## MnFeP [P4/nmm]
DFT (PBEsol) results
conventional cell volume (6 atoms): 67.43 Å³

## K2VSbSe2S3 [P21]
r²SCAN+rVV10 results
conventional cell volume (Z = 2): 518.9 Å³

## Sn2Co3Ti2 [P-4m2, no. 115]
r2SCAN meta-GGA results
conventional cell volume (Z = 1): 106.8 Å³

## Co2Fe3 [I4/mmm, no. 139]
PET-OMat-S (machine-learned potential) results
conventional cell volume (Z = 2): 115.1 Å³
volume per atom: 11.51 Å³

## MnCoO3 [R-3, no. 148]
r2SCAN meta-GGA results
conventional cell volume (hexagonal axes): 284.1 Å³
number of atoms in the cell: 30

## In2ZnGeN4 [I-42m, no. 121]
MACE-MPA-0+D3(BJ) (machine-learned potential) results
conventional cell volume (Z = 2): 215.0 Å³
volume per atom: 13.44 Å³

## ScYLa2O6 [P21/c, no. 14]
r2SCAN meta-GGA results
conventional cell volume (Z = 2): 286.2 Å³
volume per atom: 14.31 Å³

## In5As3S2O [Pmm2]
DFT (PBEsol) results
conventional cell volume: 304.1 Å³
number of formula units Z: 1

## Ga2Hg3S6 [R3, no. 146]
r²SCAN+rVV10 results
conventional cell volume (hexagonal axes): 790.0 Å³
number of atoms in the cell: 33
volume per atom: 23.94 Å³

## Sn2SeH2 [C2/m, no. 12]
rev-vdW-DF2 results
conventional cell volume (20 atoms): 413.6 Å³
volume per atom: 20.68 Å³

## CuAu-ordered GaInSb2
PET-OMAD-S (machine-learned potential) results
conventional cell volume: 126.0 Å³
number of formula units Z: 1

## Co3PtSiS2 [R-3m, no. 166]
DFT (PBEsol) results
conventional cell volume (hexagonal axes, 21 atoms): 274.0 Å³